DFT results

formula	symmetry	functional	remark	result
Ta6 W1	Cmmm	DFT (r2SCAN)	-	net moment 0.00 μB/formula unit
Co1 La2 O6 Ru1	Fm-3m	DFT-LDA	another spin order may be lower	magnetic moment per formula unit 3.63 μB
Br6 F6 Ge1 S2	P-1	r2SCAN+D4	-	magnetic moment per formula unit 0.00 μB
K2PdC2	P-3m1	DFT (r2SCAN)	-	magnetic moment per formula unit 0.00 μB
Fe7Pb	I4/mmm	DFT (r2SCAN)	another spin order may be lower	net moment 18.66 μB per formula unit
As1 S1 Sc1	Cmce	DFT (r2SCAN)	-	total spin moment per formula unit 0.00 μB
Mn2CrGeN	I4/mcm	hybrid DFT (HSE06)	other calculations of this phase find no net moment	total spin moment per formula unit 6.68 μB
Ba2 Cu1 O8 P2	C2/m	DFT (r2SCAN)	-	net magnetic moment per formula unit 0.00 μB
Sr3Pd2Zn2P4	P-3m1	DFT (r2SCAN)	-	net magnetic moment 0.00 μB/formula unit
Bi7 Cs3 O9 Te3	P63cm	DFT (r2SCAN)	-	magnetic moment per formula unit 0.00 μB
Co8 Fe1 Ti3	P63mc	DFT (PBE)	another spin order may be lower	net moment 9.31 μB per formula unit
Al18 As1 N17	Fmm2	DFT (r2SCAN)	-	total spin moment 0.00 μB per formula unit
Y2GeTe7	Cmm2	vdW-DF-cx	-	net moment 0.00 μB per formula unit
Ag3 Ni2	I4/mmm	DFT (PBEsol)	another spin order may be lower	net magnetic moment per formula unit 0.94 μB
Ag1 Na1 O1	Cmme	DFT (r2SCAN)	-	magnetic moment 0.00 μB per formula unit
Ge1 Ni4 Si3	P21/m	DFT (r2SCAN)	-	total magnetic moment 0.00 μB/formula unit